Within r2SCAN+rVV10, orthorhombic AlHCl₂ [Immm] is found to have a cell volume V of 137.4 Å³, a number of atoms in the cell of 8 and a volume per atom of 17.17 Å³.
cubic Cs₂NaInF₆ [Fm3̄m] was studied in CHGNet 0.3.0 (machine-learned potential), where its cell volume V equals 744.6 Å³ and its number of formula units Z equals 4.
Within DFT (PBEsol), monoclinic NiPtTe₁₀ [C2/m] is found to have a cell volume V (24 atoms) of 661.1 Å³.
monoclinic NiAuSb₄ [P2₁/c] was studied in DFT (r2SCAN), where its cell volume V equals 273.4 Å³ and its number of atoms in the cell equals 12.
Within r2SCAN+SOC, tetragonal GaSnBi [I4mm] is found to have a cell volume V of 156.9 Å³, a number of formula units Z of 2 and a volume per atom of 26.15 Å³.
Within OFR2, tetragonal Na₃SbS₄ is found to have a cell volume V (16 atoms) of 358.7 Å³.
MgSc2FeSn3 [Pnma] was studied in DFT (PBE), where its cell volume V equals 619.4 Å³ and its number of atoms in the cell equals 28.
Within DFT (r2SCAN), rhombohedral InGeSe [R3̄m] is found to have a cell volume V (hexagonal axes) of 507.4 Å³ and a number of formula units Z of 6.
Within PET-MAD-S 1.6 (machine-learned potential), monoclinic V₂NbTa₂C₅ [Cm] is found to have a cell volume V of 207.1 Å³ and a number of atoms in the cell of 20.
PbFCl-type BaFI was studied in DFT (r2SCAN), where its cell volume V equals 175.4 Å³ and its number of atoms in the cell equals 6.
monoclinic GeSb₂STe₃ [Cm] was studied in rVV10, where its cell volume V (Z = 2) equals 429.0 Å³.
Si5C [I-4m2] was studied in DFT (PBEsol), where its cell volume V (12 atoms) equals 196.3 Å³.
tetragonal Ca₂RuN₂ [I4/mmm] was studied in SCAN, where its cell volume V (Z = 2) equals 159.5 Å³.
Within SevenNet-0+D3(BJ) (machine-learned potential), Sr2ZrTiO6 [Amm2] is found to have a cell volume V (20 atoms) of 270.8 Å³ and a volume per atom of 13.54 Å³.
monoclinic Zn₅Ni₂₄MnO₃₀ [C2/m] was studied in r2SCAN+U, where its cell volume V (Z = 2) equals 1116 Å³ and its volume per atom equals 9.300 Å³.
rhombohedral Ta₇Cu₆ [R3̄m] was studied in N12, where its cell volume V (hexagonal axes) equals 575.7 Å³ and its number of atoms in the cell equals 39.
Within SG4, tetragonal CaIrGe₃ [I4mm] is found to have a cell volume V of 191.6 Å³ and a number of atoms in the cell of 10.
tetragonal CeCoSi [P4/nmm] was studied in DFT (r2SCAN), where its cell volume V equals 112.0 Å³ and its number of atoms in the cell equals 6.
orthorhombic Rb₂AgO₂ [Immm] was studied in DFT (r2SCAN), where its cell volume V equals 190.3 Å³, its number of atoms in the cell equals 10 and its volume per atom equals 19.03 Å³.
CsKSe [F-43m] was studied in DFT (PBEsol), where its cell volume V (12 atoms) equals 510.3 Å³.
Within rev-vdW-DF2, B1 BaTe is found to have a cell volume V of 342.6 Å³, a number of atoms in the cell of 8 and a volume per atom of 42.83 Å³.
cubic ZrTa₂₄W₇ [Fm3̄m] was studied in DFT (r2SCAN), where its cell volume V equals 2250 Å³ and its number of formula units Z equals 4.
tetragonal CrPt₄Au₃ [I4/mmm] was studied in DFT (PBEsol), where its cell volume V equals 247.1 Å³ and its number of atoms in the cell equals 16.
monoclinic NiCu₆ [C2/m] was studied in MACE-MPA-0 (machine-learned potential), where its cell volume V (Z = 2) equals 165.9 Å³ and its volume per atom equals 11.85 Å³.